Simulation summary

Formula  Symmetry  Case  observed  Method  Remark  Result
Pd3Pb  Pm-3m  -  -  DFT (PBEsol)  -  density of states within about 0.2 eV of the Fermi energy 0.330 states/eV per atom; mean Fermi velocity ⟨vF⟩ 2.101 10⁵ m/s
TiNbGe  P4/nmm  -  -  r2SCAN meta-GGA  -  density of states within about 0.2 eV of the Fermi energy 0.591 states/eV per atom
Zr2GaC  P63/mmc  -  -  N12  -  density of states within about 0.2 eV of the Fermi energy 0.342 states/eV per atom; energy difference ΔE with respect to the R3m phase -26.11 meV per atom
Mg2Sc6O  Fm-3m  (111) face, 20.8 Å film  -  r2SCAN meta-GGA  -  density of states within about 0.2 eV of the Fermi energy 0.950 states/eV per atom
HfZrCN  Pmm2  -  -  r2SCAN meta-GGA  -  density of states within about 0.2 eV of the Fermi energy 0.397 states/eV per atom
Ca2Pd2Bi  -  (100) film, about 8 Å thick (on the ordered crystal's own axes), with Sr for the outermost Ca  -  DFT (PBEsol)  doubtful  density of states within about 0.2 eV of the Fermi energy 0.411 states/eV per atom
Y3Li2Ag  P4/mmm  -  -  HISS+SOC  -  density of states within about 0.2 eV of the Fermi energy 0.630 states/eV per atom
L10 FeNi  -  -  Fe0.5Ni0.5 (alloy, Fm-3m): ordered moment = 2.6 μB (for Fe, neutron diffraction and magnetometry)  DFT (PBEsol)  -  density of states within about 0.2 eV of the Fermi energy 0.636 states/eV per atom; mean Fermi velocity ⟨vF⟩ 4.493 10⁵ m/s; near-EF spin polarization -29.49 %; maximum local spin moment 2.521 μ_B
NaZr2Cl6  P-31m  -  -  TASK  -  density of states within about 0.2 eV of the Fermi energy 0.986 states/eV per atom
Y2ZnIn  P4/mmm  -  -  AM05  -  density of states within about 0.2 eV of the Fermi energy 0.742 states/eV per atom; mean Fermi velocity ⟨vF⟩ 3.219 10⁵ m/s
ScNb2B6  P6/mmm  -  -  vdW-DF-cx  -  density of states within about 0.2 eV of the Fermi energy 0.217 states/eV per atom
Co3Si  I4/mcm  (101) face, 4.0 Å film  -  r2SCAN meta-GGA  -  density of states within about 0.2 eV of the Fermi energy 0.895 states/eV per atom; near-EF spin polarization -39.07 %; maximum local spin moment 1.884 μ_B